{"formula": "NaF (100)/CaTe (100)", "xc": "r2SCAN+rVV10 with HSE06 band edges", "valence offset (film less substrate) [eV]": -5.63, "conduction offset (film less substrate) [eV]": 1.18}
{"formula": "CdSnP2 (100)/cubic CuI (100), coincidence cell 2", "xc": "r2SCAN+rVV10", "remark": "not checked against measurements", "valence offset (film less substrate) [eV]": -0.23, "conduction offset (film less substrate) [eV]": -0.93}
{"formula": "RbBr (100)/BaSe (100)", "xc": "r2SCAN+rVV10 with HSE06 band edges", "valence offset (film less substrate) [eV]": -2.22, "conduction offset (film less substrate) [eV]": 0.477}
{"formula": "SiB3 (010)/Zn2SnO4 (100) [spinel (110)]", "xc": "r2SCAN+rVV10 with HSE06 band edges", "valence offset (film less substrate) [eV]": 1.65, "conduction offset (film less substrate) [eV]": 1.02}
{"formula": "Imma MgB7(011) on F-43m GaSb(110)", "xc": "r2SCAN+rVV10 with HSE06 band edges", "valence offset (film less substrate) [eV]": -0.729, "conduction offset (film less substrate) [eV]": 0.809}
{"formula": "AlSb (110)/LaLuO3 (001)", "xc": "r2SCAN+rVV10 with HSE06 band edges", "valence offset (film less substrate) [eV]": 3.22, "conduction offset (film less substrate) [eV]": -1.78}
{"formula": "F-43m BeS(110) on Pca21 ZrO2(100)", "xc": "r2SCAN+rVV10 with HSE06 band edges", "valence offset (film less substrate) [eV]": 1.86, "conduction offset (film less substrate) [eV]": 0.44}
{"formula": "Ag2SO4 (111)/SnO2 (100), coincidence cell 2", "xc": "r2SCAN+rVV10 with HSE06 band edges", "valence offset (film less substrate) [eV]": 1.22, "conduction offset (film less substrate) [eV]": 1.53}